First-principles data

| compound | symmetry | functional | mean linear thermal expansion coefficient at 300 K within the full quasi-harmonic approximation (r2SCAN) [10⁻⁶/K] | proportion of the positive part of the thermal expansion coefficient α at 300 K cancelled by phonons with Grüneisen parameter γ < 0, from the r2SCAN functional [%] | Young's modulus × (r2SCAN+vdW average linear CTE at 300 K)² [J/(m³ K²)] |
|---|---|---|---|---|---|
| Al₃Si | Pm-3m | r2SCAN+rVV10 | 26.8 | 0.00 | 32.1 |